{"formula": "monoclinic Al2GeO4(OH)2", "sg": "C2/c", "xc": "r2SCAN meta-GGA", "bulk elastic modulus [GPa]": 129}
{"formula": "La2NiPtO6", "sg": "C2/m", "case": "spins up-up-down", "xc": "DFT (PBEsol)", "average nearest-neighbor distance [angstrom]": 2.081}
{"formula": "monoclinic ordered CdS0.75Se0.25", "sg": "Pm", "case": "neutral sulfur vacancy defect (site 3 of 3), 32-atom cell, from the pure elements", "xc": "r²SCAN+rVV10", "defect formation enthalpy ΔHf [eV]": 3.15}
{"formula": "hexagonal SrAgNbO4", "sg": "P-6c2", "xc": "r2SCAN meta-GGA", "ρ [g/cc]": 5.17, "energy above the lowest-energy combination of other phases [meV atom⁻¹]": 115, "E_coh [eV/atom]": 5.64}
{"formula": "orthorhombic HfZr2Rh3", "sg": "Immm", "case": "-1.5% biaxial strain in the (001) plane", "xc": "r2SCAN meta-GGA", "cell parameter a [angstrom]": 3.203, "lattice parameter b [angstrom]": 4.307, "c lattice constant [angstrom]": 15.28, "ρ [g/cc]": 10.55, "average nearest-neighbor distance [angstrom]": 2.707, "(001) out-of-plane strain [%]": 1.479}
{"formula": "tetragonal zinc carbodiimide", "sg": "I-42d", "xc": "r2SCAN meta-GGA", "ε∞ (r2SCAN)": 3.46}
{"formula": "monoclinic SnSiSe3", "sg": "P21/c", "case": "antimony at the tin position, in the growth that favours it most", "xc": "r²SCAN+rVV10 with HSE06 band edges", "remark": "further charges may be stable", "defect formation energy with EF halfway between the VBM and CBM [eV]": 0.62}
{"formula": "orthorhombic MgAgAu", "sg": "Cmcm", "xc": "r2SCAN meta-GGA", "ωp [eV]": 6.97, "rms Fermi velocity ⟨v_F²⟩^(1/2) [×10⁵ m/s]": 11.6, "ρλ [×10⁻¹⁶ Ω m²]": 12.3, "lowest plasma frequency ωp [eV]": 6.61, "largest principal value of ωp [eV]": 7.42, "ρ × λ (best axis) [×10⁻¹⁶ Ω m²]": 11.3}
{"formula": "monoclinic Mg3Y2Si3N8", "sg": "Pm", "case": "neutral magnesium vacancy defect (site 2 of 2), 32-atom cell", "xc": "r2SCAN meta-GGA", "net μ_spin per cell [Bohr magnetons]": 2, "highest spin moment of any atom [Bohr magnetons]": 0.663}
{"formula": "orthorhombic strontium zirconium trioxide", "sg": "Imma", "xc": "DFT (PBEsol)", "lowest Γ-point phonon frequency excluding acoustic modes (imaginary reported as negative) [cm⁻¹]": 72.87}
{"formula": "Tl2Sr2NpO6", "sg": "C2/m", "xc": "r²SCAN shifted to the HSE06 gap", "RI at 589 nm (vibration direction 33° from a)": 2.08, "index of refraction at 589 nm for light polarized 50° from the c-axis": 2.11, "RI at 589 nm (along b)": 2.15}
{"formula": "tetragonal La2SnO2", "sg": "I4/mmm", "xc": "r2SCAN meta-GGA", "formation energy [eV/atom]": -2.74}
{"formula": "BaLa2Ag2Sn2", "sg": "R-3m", "xc": "r2SCAN meta-GGA", "volume per atom [A^3/atom]": 30.1}
{"formula": "monoclinic MoO(PO4)", "sg": "Cc", "xc": "r²SCAN+U and HSE06", "largest longitudinal piezoelectric stress constant [C/m2]": 1.92, "piezoelectric coefficient d33 maximized over crystal orientation [pC/N]": 19.9, "largest shear piezoelectric strain coefficient [pC/N]": 19.6, "magnitude of the hydrostatic piezoelectric strain constant [pC/N]": 10.4, "maximum longitudinal piezoelectric voltage coefficient [mV m/N]": 168, "max. thickness-mode k² [%]": 29.9}
{"formula": "SrPbSnBr6", "sg": "P42nm", "xc": "r²SCAN+rVV10", "EFG tensor eigenvalue Vzz for Sr [×10²¹ V/m²]": 1.84, "ηQ(Sr)": 0.52, "Sr quadrupolar coupling constant CQ (absolute value) [MHz]": 13.6, "highest Sr NQR frequency [MHz]": 2.21, "EFG tensor eigenvalue Vzz for Pb [×10²¹ V/m²]": -4.98, "ηQ(Pb)": 0.67}
{"formula": "rhombohedral Sc4Cu3In", "sg": "R-3m", "xc": "r2SCAN meta-GGA", "calculated VBM–CBM gap [eV]": 0.00}
{"formula": "Tl5Se2Br", "sg": "I4/mcm", "xc": "r²SCAN+rVV10 shifted to the HSE06 gap", "calculated onset energy in excess of the band gap Eg [eV]": 0.57, "E_onset (direct absorption, α = 10/μm) [eV]": 1.85, "coefficient of direct absorption for 589 nm light [per μm]": 17, "limiting efficiency of a 0.5-micrometre-thick solar cell based on the direct absorption spectrum [%]": 9.9}
{"formula": "rhombohedral CoGe(BO3)2", "sg": "R-3", "case": "at 600 K", "xc": "r²SCAN+U", "wavenumber below which vibrational modes carry 50% of the heat current [cm⁻¹]": 117, "wavenumber below which vibrational modes carry 90% of the heat current [cm⁻¹]": 281}
{"formula": "tetragonal MgIr2Ga", "sg": "P4/mmm", "case": "-1.5% biaxial strain in the (100) plane", "xc": "DFT (PBEsol)", "lowest Γ-point phonon frequency excluding acoustic modes (imaginary reported as negative) [cm⁻¹]": 83.23}
{"formula": "HfZrO4", "sg": "P-4m2", "case": "(102) surface, ending in half a plane of O over half a plane of O and Hf, from the bulk band edges", "xc": "HSE06 hybrid DFT", "conduction band minimum below the vacuum level [eV]": 3.07}
{"formula": "apatite-type NaSr3Y(PO4)3F", "sg": "P-3", "xc": "r²SCAN shifted to the HSE06 gap", "E_onset (direct absorption, α = 1/μm) [eV]": 8.15, "calculated onset energy in excess of the band gap Eg [eV]": 0.87, "E_onset (direct absorption, α = 10/μm) [eV]": 8.45, "coefficient of direct absorption for 589 nm light [per μm]": 0.00, "limiting efficiency of a 0.5-micrometre-thick solar cell based on the direct absorption spectrum [%]": 0.0}
{"formula": "Ni3Cu2Ga", "sg": "Cmmm", "case": "neutral Ga-on-Cu antisite, 36-atom cell", "xc": "HSE06 hybrid DFT", "D(E) averaged from about 0.4 eV below to about 0.4 eV above EF [states/eV per atom]": 0.314}
{"formula": "Zr3N4", "sg": "Fd-3m", "xc": "r2SCAN meta-GGA", "phonon cut-off frequency ν_max [cm⁻¹]": 785, "average phonon wavenumber [cm⁻¹]": 360, "Debye temp. (from avg. phonon frequency) [K]": 690, "width of the largest phonon bandgap [cm⁻¹]": 74, "zero-point vibrational energy [meV atom⁻¹]": 66.9, "specific heat at constant volume at 298 K [J/g·K]": 0.404}
{"formula": "GeSi2N4", "sg": "P63/m", "xc": "r2SCAN meta-GGA", "net spin moment [μ_B/atom]": 0.00}